r2SCAN+rVV10 run on double perovskite LiBa2ReO6 finished: cell volume V (40 atoms) = 527.6 Å³, volume per atom = 13.19 Å³